We ran DFT (r2SCAN) on RhNi$_2$ScB [P4/mmm, tetragonal] and found that its R(450 nm) is 47 %, its R(550 nm) is 52 %, its R(633 nm) is 57 % and its R(650 nm) is 57 %. When Al on Si's site in Y2SiO5 [P21/c] is calculated with r2SCAN with HSE06 band edges (remark: further charges may be stable), the (0/-1) level relative to the valence band maximum is 1.26 eV and the (0/-1) level's depth below the conduction band minimum is 5.26 eV. When LaHfGe3 [P63/mmc] is calculated with DFT (r2SCAN), the density of states at the Fermi level is 0.23 per eV per atom. We ran r2SCAN, against HSE06's band edges on interstitial Cu in WO3 [P21/c] and found that its depth of the deepest CTL from the closest band edge is 1.12 eV. When RuCu$_2$O$_3$ [P2$_1$/m, monoclinic] is calculated with DFT (r2SCAN), the formation enthalpy is -0.78 eV per atom. We ran DFT (r2SCAN) on CoSi$_2$(001) contact on Si$_{0.5}$Ge$_{0.5}$(001) with N at the Ge or Si site of the interface (0.81 × 10¹⁴ atoms per square centimeter) (remark: another sort of site lies lower; the contact is strongly strained; an idealized interface; this method failed its lab check) and found that its segregation energy from bulk Si$_{0.5}$Ge$_{0.5}$ is -2.75 eV and its segregation energy from bulk CoSi$_2$ is -4.21 eV. When Al$_2$B$_2$P$_3$As [P3m1, trigonal] is calculated with DFT (PBEsol), the density of electronic states g(E) within roughly 0.2 eV on either side of the Fermi level is 0.085 states/eV per atom, the G$_{VRH}$ is 53.86 GPa, the Hill Young's modulus E$_H$ is 137.3 GPa, the single-crystal elastic constant C11 is 166.2 GPa, the single-crystal elastic constant C12 is 61.13 GPa and the single-crystal elastic constant C13 is 47.14 GPa. We ran r2SCAN+U+rVV10 on Ni$_2$Fe$_{10}$O$_{21}$Se$_2$ [R$\bar{3}$c, rhombohedral] and found that its magnetic moment per atom is 0.00 μB per atom. When Ga$_2$SrP$_2$ [R$\bar{3}$m, rhombohedral] is calculated with DFT (r2SCAN), the Sr-site V$_{zz}$ is -0.83 ×10²¹ V/m², the strontium electric field gradient (EFG) asymmetry parameter is 0.00, the absolute value of eQV_zz/h at the strontium nucleus is 6.10 MHz, the highest zero-field quadrupole resonance frequency of the Sr nuclei is 1.02 MHz, the Ga-site V$_{zz}$ is -6.54 ×10²¹ V/m² and the gallium electric field gradient (EFG) asymmetry parameter is 0.00. When La3Cu2Ag [P4/mmm] is calculated with DFT (r2SCAN) (remark: metallic, and in good metals electrons carry most of the heat), the bulk/shear modulus ratio is 2.74, the longitudinal elastic wave velocity (v$_l$) is 3.40 km/s, the v$_t$ is 1.68 km/s, the Debye sound velocity v$_D$ is 1.89 km/s, the characteristic Debye temperature Θ is 192 K and the amorphous limit of the lattice thermal conductivity is 0.44 W/m·K. When Pd6PtIn [C2/m] is calculated with DFT (r2SCAN), the calculated energy band gap is 0.00 eV. When Sc5Al2 [R-3m] is calculated with DFT (r2SCAN), the ratio of absorption cross-section to particle volume for a small sphere suspended in water at wavelengths of 400 to 700 nm is 18 μm²/μm³ and the ratio of absorption cross-section to particle volume for a small sphere suspended in water at wavelengths of 700 to 1350 nm is 5.9 μm²/μm³. We ran r2SCAN+rVV10 with HSE06 band edges on the Zn$_2$PN$_3$(100) [Cmc2$_1$]/Si$_2$N$_2$O(110) [Cmc2$_1$] heterointerface and found that its VBO (film relative to the substrate) is 0.681 eV and its CBO (film relative to the substrate) is -1.76 eV. We ran rev-vdW-DF2 on CaMo$_2$SiO$_{12}$P$_2$ [C2/c, monoclinic] and found that its formation enthalpy is -2.36 eV per atom. When the (112) facet of Ta$_2$Ge [I4/mcm, tetragonal] is calculated with the study of adsorption in HSE06 (starting from r2SCAN's structures), the HSE06 adsorption energy of O is -2.587 eV. We ran DFT (PBEsol) on neutral Ag$_{Cu}$ in Cu$_2$AgAu$_4$ [Pbam, orthorhombic] (simulation box of 28 atoms) and found that its density of electronic states g(E) within roughly 0.4 eV on either side of the Fermi level is 0.313 states/eV per atom. When Ga$_5$Sc$_{18}$AuO$_{36}$ [P$\bar{3}$, trigonal] is calculated with hybrid DFT (HSE06), the V/N is 11.5 Å3/atom. When Sn$_2$InZnBa [I$\bar{4}$m2, tetragonal] is calculated with DFT (r2SCAN), the ε″ (interband, 3 eV) is 15 and the ε″ (interband, 5 eV) is 4.6. When pyrite iron disulfide [Pa$\bar{3}$, cubic] is calculated with DFT (PBEsol), the magnetic moment per atom is 0.00 μB per atom. We ran DFT (r2SCAN) on SnZn$_7$La$_2$ [P$\bar{4}$m2, tetragonal] and found that its Drude plasma frequency is 4.44 eV, its v$_F$,rms is 6.05 ×10⁵ m/s, its ρ·λ is 16.0 ×10⁻¹⁶ Ω m², its minimum plasma frequency is 3.57 eV, its Drude plasma energy (maximum over directions) is 4.81 eV and its ρλ along the most favorable axis is 13.5 ×10⁻¹⁶ Ω m². When holes in cotunnite-type lead bromide [Pnma, orthorhombic] is calculated with r2SCAN with spin–orbit coupling, the thermopower at 600 K for a doping level of 1e+18 cm⁻³ is 818 μV K⁻¹, the thermopower at 600 K for a doping level of 1e+19 cm⁻³ is 620 μV K⁻¹, the thermopower at 600 K for a doping level of 1e+20 cm⁻³ is 422 μV K⁻¹ and the thermopower at 600 K for a doping level of 1e+21 cm⁻³ is 223 μV K⁻¹. When a La$_{0.5}$Y$_{0.5}$LuO$_3$/LaYO$_3$ heterostructure grown on LaYO$_3$(001) is calculated with a dielectric-dependent hybrid with spin–orbit coupling (remark: this method failed a lab check: barrier for electrons), the CBO (second layer relative to the first layer) is 0.482 eV. We ran r2SCAN+rVV10 on the (10$\bar{1}$0) facet of zirconium triiodide [P6$_3$/mcm, hexagonal] (I termination above ZrI) and found that its out-of-plane displacement of outer iodine atoms (positive away from the slab centre) is 0.02 angstrom. When GaZr$_6$P$_2$ [P$\bar{6}$2m, hexagonal] is calculated with DFT (r2SCAN), the spectral position of the reflectivity minimum is 430 nm and the reflectance at the dip is 40 %.